{"compound": "Ni3UO6", "space_group": "I4/mmm, #139", "method": "r2SCAN+U", "net spin moment [μ_B/atom]": 0.00}